{"compound": "Cs2AgCuF5", "space_group": "I4mm", "method": "r2SCAN", "max. atomic moment [Bohr magnetons]": 0.72, "saturation magnetization [T]": 0.00, "energy change from FM to the most stable non-FM ordering [meV per magnetic atom]": -13}